Simulation summary

La2RuZn16 (space group R3m) by r2SCAN → mean interband ε″ (800–2500 nm) 58
Ag12InAl3 (space group P4/mmm) by r2SCAN → mean interband ε″ (800–2500 nm) 15
Ru3RhGa4 (space group Pmmm) by r2SCAN → mean interband ε″ (800–2500 nm) 18
AgY3N (space group No. 74) by r2SCAN → mean interband ε″ (800–2500 nm) 16
AlCo5Ti4 (space group No. 123) by r2SCAN → mean interband ε″ (800–2500 nm) 18
PdIrGe2 (space group No. 31) by r2SCAN → mean interband ε″ (800–2500 nm) 16
Au6MgY (space group No. 12) by r2SCAN → mean interband ε″ (800–2500 nm) 45
CaLaCuAl7 (space group P4mm) by r2SCAN → mean interband ε″ (800–2500 nm) 46
ReThB4 (space group No. 65) by r2SCAN → mean interband ε″ (800–2500 nm) 19
ordered Zr0.5Ti2.5Ru2 (space group No. 123) by r2SCAN → mean interband ε″ (800–2500 nm) 35
AgCuBaAs2 (space group No. 119) by r2SCAN → mean interband ε″ (800–2500 nm) 18
Sn3Sr2 (space group No. 71) by r2SCAN → mean interband ε″ (800–2500 nm) 18
Ga2Nb4CN (space group No. 164) by r2SCAN → mean interband ε″ (800–2500 nm) 31
GaRuNi6 (space group No. 69) by r2SCAN → mean interband ε″ (800–2500 nm) 61
In2Rh3La (space group No. 191) by r2SCAN → mean interband ε″ (800–2500 nm) 18
Sc3BiPO (space group P21/m) by r2SCAN → mean interband ε″ (800–2500 nm) 9.7